Calculated properties

At the DFT (r2SCAN) level, Y₂Ni₂In (space group No. 65) shows an Im ε_inter at ħω = 0.5 eV of 61, an Im ε_inter at ħω = 0.75 eV of 46, an Im ε_inter at ħω = 1 eV of 26, an Im ε_inter at ħω = 1.25 eV of 22, an Im ε_inter at ħω = 1.5 eV of 22 and an Im ε_inter at ħω = 2 eV of 15. According to DFT (r2SCAN), Sc₃Ni₆Ga₂ (space group No. 229) has an Im ε_inter at ħω = 3 eV of 9.5 and an Im ε_inter at ħω = 5 eV of 6.2. At the DFT (r2SCAN) level, Mg₆IrPt₅ (space group No. 65) shows an Im ε_inter at ħω = 3 eV of 9.2 and an Im ε_inter at ħω = 5 eV of 5.1. According to DFT (r2SCAN), Ta₂Nb₅Sn (space group No. 139) has an Im ε_inter at ħω = 3 eV of 16 and an Im ε_inter at ħω = 5 eV of 15.